DFT results

formula  symmetry  theory  result
Nb₂O₅(001) with a HfS₂(0001) overlayer  -  r2SCAN+rVV10 with HSE06 band edges  valence offset (film less substrate) 2.22 eV; conduction offset (film less substrate) -0.0416 eV
Hf6N5  C2/m  r2SCAN+rVV10  magnetic moment 0.00 μB per atom